Computed values

At the DFT (r2SCAN) level, Ag5SF2 (space group Cm, #8) shows a mean net atomic charge of Ag from Bader analysis of 0.41 e, a mean net atomic charge of S from Bader analysis of -0.57 e and a mean net atomic charge of F from Bader analysis of -0.75 e.
At the DFT (r2SCAN) level, RhPdSi (space group F-43m, #216) shows a mean net atomic charge of Rh from Bader analysis of -0.56 e, a mean net atomic charge of Pd from Bader analysis of -0.47 e and a mean net atomic charge of Si from Bader analysis of 1.04 e.
According to DFT (r2SCAN), Mg5Rh4Cu (space group P4/mmm, #123) has a mean net atomic charge of Mg from Bader analysis of 1.58 e, a mean net atomic charge of Rh from Bader analysis of -1.67 e and a mean net atomic charge of Cu from Bader analysis of -1.20 e.
At the DFT (r2SCAN) level, Sc2Ag2In (space group P4/mbm, #127) shows a mean net atomic charge of Sc from Bader analysis of 1.56 e, a mean net atomic charge of Ag from Bader analysis of -1.32 e and a mean net atomic charge of In from Bader analysis of -0.48 e.
According to DFT (r2SCAN), NaCaF3 (space group Pnma, #62) has a mean net atomic charge of Na from Bader analysis of 0.91 e, a mean net atomic charge of Ca from Bader analysis of 1.67 e and a mean net atomic charge of F from Bader analysis of -0.86 e.
At the DFT (r2SCAN) level, Hf4TiRh5 (space group P4/mmm) shows a mean net atomic charge of Hf from Bader analysis of 1.60 e, a mean net atomic charge of Ti from Bader analysis of 1.46 e and a mean net atomic charge of Rh from Bader analysis of -1.57 e.
At the DFT (r2SCAN) level, Au3P11 (space group Cm, #8) shows a mean net atomic charge of Au from Bader analysis of -0.11 e and a mean net atomic charge of P from Bader analysis of 0.03 e.
At the DFT (r2SCAN) level, ordered SrIn0.5Ga1.5 (space group Cm, #8) shows a mean net atomic charge of Sr from Bader analysis of 1.31 e, a mean net atomic charge of In from Bader analysis of -0.62 e and a mean net atomic charge of Ga from Bader analysis of -0.66 e.
At the DFT (r2SCAN) level, RuSi4P4 (space group P1) shows a mean net atomic charge of Ru from Bader analysis of -0.39 e, a mean net atomic charge of Si from Bader analysis of 1.62 e and a mean net atomic charge of P from Bader analysis of -1.52 e.
According to DFT (r2SCAN), TlYSi2O6 (space group C2/c) has a mean net atomic charge of Tl from Bader analysis of 0.78 e, a mean net atomic charge of Y from Bader analysis of 2.30 e, a mean net atomic charge of Si from Bader analysis of 3.32 e and a mean net atomic charge of O from Bader analysis of -1.62 e.
According to DFT (r2SCAN), FeRuIr3 (space group C2/m, #12) has a mean net atomic charge of Fe from Bader analysis of 0.62 e, a mean net atomic charge of Ru from Bader analysis of 0.27 e and a mean net atomic charge of Ir from Bader analysis of -0.30 e.
At the DFT (r2SCAN) level, silver thioantimonite (space group P2_1/c, #14) shows a mean net atomic charge of Ag from Bader analysis of 0.39 e, a mean net atomic charge of Sb from Bader analysis of 1.21 e and a mean net atomic charge of S from Bader analysis of -0.80 e.
At the r2SCAN+rVV10 level, Fr3P2Cl9 (space group P-3m1, #164) shows a mean net atomic charge of Fr from Bader analysis of 0.89 e, a mean net atomic charge of P from Bader analysis of 1.27 e and a mean net atomic charge of Cl from Bader analysis of -0.58 e.
According to DFT (r2SCAN), Gd2Ru3Ge5 (space group Ibam, #72) has a mean net atomic charge of Gd from Bader analysis of 1.60 e, a mean net atomic charge of Ru from Bader analysis of -0.72 e and a mean net atomic charge of Ge from Bader analysis of -0.21 e.
At the r2SCAN+U level, MnBO3 (space group P-1, #2) shows a mean net atomic charge of Mn from Bader analysis of 1.89 e, a mean net atomic charge of B from Bader analysis of 2.42 e and a mean net atomic charge of O from Bader analysis of -1.44 e.
According to DFT (r2SCAN), Ru2PdPt8 (space group C2/m) has a mean net atomic charge of Ru from Bader analysis of 0.48 e, a mean net atomic charge of Pd from Bader analysis of 0.14 e and a mean net atomic charge of Pt from Bader analysis of -0.14 e.